Simulation summary

r2SCAN+rVV10 gives C₁₀H₁₀N₄O (space group P-1) a m* of holes at 11° from the a-axis of 4.5 mₑ, a hole effective mass at 11° from the normal to the ac plane of 7.4 mₑ and a mh* (18° from c) of 24 mₑ.